{"compound": "Fe5Ge2", "space_group": "C2/m", "method": "r2SCAN", "Vzz at the Ge nucleus [×10²¹ V/m²]": -4.33, "Ge-site field-gradient asymmetry parameter": 0.01, "abs(CQ) for Ge [MHz]": 20.5, "position of the highest-frequency peak in the germanium NQR spectrum [MHz]": 3.42}
{"compound": "La2Ga6Al", "space_group": "P-3m1", "method": "r2SCAN", "Vzz at the La nucleus [×10²¹ V/m²]": 1.27, "La-site field-gradient asymmetry parameter": 0.00, "abs(CQ) for La [MHz]": 6.35, "position of the highest-frequency peak in the lanthanum NQR spectrum [MHz]": 1.36, "Vzz at the Ga nucleus [×10²¹ V/m²]": 5.82, "Ga-site field-gradient asymmetry parameter": 0.99}
{"compound": "Sr₂Ag₄AuZn₃", "space_group": "P4̄m2", "method": "r2SCAN", "Vzz at the Sr nucleus [×10²¹ V/m²]": 0.48, "Sr-site field-gradient asymmetry parameter": 0.20, "abs(CQ) for Sr [MHz]": 3.58, "position of the highest-frequency peak in the strontium NQR spectrum [MHz]": 0.594}
{"compound": "ZnGeF₄", "space_group": "C2/c", "method": "r²SCAN+rVV10", "Vzz at the Zn nucleus [×10²¹ V/m²]": -5.31, "Zn-site field-gradient asymmetry parameter": 0.59, "abs(CQ) for Zn [MHz]": 15.7, "position of the highest-frequency peak in the zinc NQR spectrum [MHz]": 4.43, "Vzz at the Ge nucleus [×10²¹ V/m²]": -9.47, "Ge-site field-gradient asymmetry parameter": 0.90}
{"compound": "Cu5MgCl12", "space_group": "C2/m", "method": "r²SCAN+U+rVV10", "Vzz at the Mg nucleus [×10²¹ V/m²]": 2.07, "Mg-site field-gradient asymmetry parameter": 0.13, "abs(CQ) for Mg [MHz]": 9.98, "position of the highest-frequency peak in the magnesium NQR spectrum [MHz]": 2.98}
{"compound": "CrPHS", "space_group": "R3m", "method": "r²SCAN+rVV10", "Vzz at the Cr nucleus [×10²¹ V/m²]": -5.27, "Cr-site field-gradient asymmetry parameter": 0.00, "abs(CQ) for Cr [MHz]": 19.1, "position of the highest-frequency peak in the chromium NQR spectrum [MHz]": 9.55, "Vzz at the P nucleus [×10²¹ V/m²]": -0.33, "P-site field-gradient asymmetry parameter": 0.00}
{"compound": "AgCuNpCl₆", "space_group": "P3̄1c", "method": "r²SCAN+U+rVV10", "Vzz at the Cl nucleus [×10²¹ V/m²]": -6.77, "Cl-site field-gradient asymmetry parameter": 0.75, "abs(CQ) for Cl [MHz]": 13.4, "position of the highest-frequency peak in the chlorine NQR spectrum [MHz]": 7.28}
{"compound": "Ta₂NbW₅", "space_group": "I4/mmm", "method": "r2SCAN", "Vzz at the Ta nucleus [×10²¹ V/m²]": 2.02, "Ta-site field-gradient asymmetry parameter": 0.00, "abs(CQ) for Ta [MHz]": 155, "position of the highest-frequency peak in the tantalum NQR spectrum [MHz]": 33.2, "Vzz at the Nb nucleus [×10²¹ V/m²]": -1.45, "Nb-site field-gradient asymmetry parameter": 0.00}
{"compound": "chromium tantalate (CrTaO₄)", "space_group": "C2/m", "method": "r²SCAN+U", "Vzz at the Cr nucleus [×10²¹ V/m²]": -1.14, "Cr-site field-gradient asymmetry parameter": 0.69, "abs(CQ) for Cr [MHz]": 4.12, "position of the highest-frequency peak in the chromium NQR spectrum [MHz]": 2.21, "Vzz at the Ta nucleus [×10²¹ V/m²]": -5.99, "Ta-site field-gradient asymmetry parameter": 0.33}
{"compound": "Li2MnSnBr6", "space_group": "R3", "method": "r²SCAN+U+rVV10", "Vzz at the Mn nucleus [×10²¹ V/m²]": 0.197, "Mn-site field-gradient asymmetry parameter": 0.00, "abs(CQ) for Mn [MHz]": 1.57, "position of the highest-frequency peak in the manganese NQR spectrum [MHz]": 0.472, "Vzz at the Sn nucleus [×10²¹ V/m²]": 1.12, "Sn-site field-gradient asymmetry parameter": 0.03}
{"compound": "Cr₂CoIr", "space_group": "I4/mmm", "method": "r2SCAN", "Vzz at the Cr nucleus [×10²¹ V/m²]": -1.69, "Cr-site field-gradient asymmetry parameter": 0.26, "abs(CQ) for Cr [MHz]": 6.12, "position of the highest-frequency peak in the chromium NQR spectrum [MHz]": 3.09, "Vzz at the Co nucleus [×10²¹ V/m²]": -4.22, "Co-site field-gradient asymmetry parameter": 0.63}
{"compound": "matlockite-type calcium fluorobromide", "method": "r²SCAN+rVV10", "Vzz at the Ca nucleus [×10²¹ V/m²]": 1.36, "Ca-site field-gradient asymmetry parameter": 0.00, "abs(CQ) for Ca [MHz]": 1.35, "position of the highest-frequency peak in the calcium NQR spectrum [MHz]": 0.289, "Vzz at the Br nucleus [×10²¹ V/m²]": -6.36, "Br-site field-gradient asymmetry parameter": 0.00}
{"compound": "CaCoB₄", "space_group": "Pbam", "method": "r2SCAN", "Vzz at the Ca nucleus [×10²¹ V/m²]": -0.67, "Ca-site field-gradient asymmetry parameter": 0.74, "abs(CQ) for Ca [MHz]": 0.659, "position of the highest-frequency peak in the calcium NQR spectrum [MHz]": 0.133, "Vzz at the Co nucleus [×10²¹ V/m²]": 9.02, "Co-site field-gradient asymmetry parameter": 0.12}
{"compound": "NaCeBe₂H₈", "space_group": "R3̄", "method": "r2SCAN", "Vzz at the Na nucleus [×10²¹ V/m²]": -0.087, "Na-site field-gradient asymmetry parameter": 0.00, "abs(CQ) for Na [MHz]": 0.218, "position of the highest-frequency peak in the sodium NQR spectrum [MHz]": 0.109, "Vzz at the Be nucleus [×10²¹ V/m²]": 0.45, "Be-site field-gradient asymmetry parameter": 0.00}
{"compound": "RbAg₂MoBr₈", "space_group": "P1̄", "method": "r²SCAN+U+rVV10", "Vzz at the Rb nucleus [×10²¹ V/m²]": 3.41, "Rb-site field-gradient asymmetry parameter": 0.96, "abs(CQ) for Rb [MHz]": 11.0, "position of the highest-frequency peak in the rubidium NQR spectrum [MHz]": 6.29, "Vzz at the Ag nucleus [×10²¹ V/m²]": 5.72, "Ag-site field-gradient asymmetry parameter": 0.33}
{"compound": "SrPoO3", "space_group": "P21/c", "method": "r2SCAN", "Vzz at the Sr nucleus [×10²¹ V/m²]": -4.23, "Sr-site field-gradient asymmetry parameter": 0.90, "abs(CQ) for Sr [MHz]": 31.2, "position of the highest-frequency peak in the strontium NQR spectrum [MHz]": 4.84, "Vzz at the Po nucleus [×10²¹ V/m²]": -62.8, "Po-site field-gradient asymmetry parameter": 0.29}